Calculated properties

- trigonal FeIrMgO₆ (space group P-31c): r2SCAN+U mean phonon frequency 380 cm-1, Debye temperature of the mean phonon frequency 729 K, widest phonon gap 26 cm-1, zero point energy 70.7 meV/atom, isochoric specific heat at 298 K 0.454 J/(g K)
- orthorhombic CN₃Ti₄ (space group Pmmm): HISS lowest optical phonon at the zone centre (negative if imaginary) 169.1 cm⁻¹
- K2SrTa2O7 (space group I4/mmm): PBEsol static dielectric constant 43
- tetragonal As₂LaRu₂ (space group I4/mmm): r²SCAN superconducting temperature at other mu star (0.10) 7.1 K, superconducting temperature at other mu star (0.16) 5.3 K
- rhombohedral CeN₂Pu (space group R-3m): HSE06 computed band gap 0.0 eV
- monoclinic BaBeLa₂O₅ (space group P2₁/c): r²SCAN hole mass (along b) 1.5 m_e, hole mass (at 7° from the normal to the ab plane) 2.9 m_e, hole mass (at 7° from a) 4.5 m_e
- orthorhombic Lu₂O₅Zr (space group Cmcm), point defect Zrᵢ: DD-RSH-CAM transition level above valence band (+3/+2) 5.35 eV, transition level below conduction band (+3/+2) 2.01 eV, transition level above valence band (+2/+1) 5.45 eV, transition level below conduction band (+2/+1) 1.91 eV
- cubic H₃LiPd (space group Pm-3m): r²SCAN mass that the first step gives off as H2 0.87 %
- orthorhombic ordered ScMg₂.₅Zn₀.₅ (space group Amm2): r²SCAN formation energy -0.1 eV per atom
- Ba2CuZn3Ga4 (space group P-4m2): r²SCAN nearest neighbours (Cu–Ga) 2.55 Å, nearest neighbours (Zn–Ga) 2.55 Å, nearest neighbours (Ba–Zn) 3.44 Å
- Nb₂C (100)/BaCu₄S₃ (010) junction: r2SCAN+rVV10 shortest distance across 1.91 Å, interface dipole 1.29 eV
- D0a MoNi₃: r²SCAN bulk modulus 256 GPa